DFT results

SrH4P2O6 (P-1); r2SCAN+rVV10 shifted to the HSE06 gap; long-wavelength refractive index 1.59; high-frequency dielectric constant ε∞ 2.53; optical constant n at 589 nm 1.60; birefringence Δn at long wavelengths 0.052; optical anisotropy Δn (589 nm) 0.054; Abbe value 74
antiperovskite Sr3SnO; r2SCAN+rVV10; bulk modulus divided by modulus of rigidity 1.22; longitudinal elastic wave velocity (vl) 4.65 km s⁻¹; shear wave velocity 2.91 km s⁻¹; average acoustic velocity 3.20 km s⁻¹; TD 319 K; glass limit of κ_lat 0.65 W m⁻¹ K⁻¹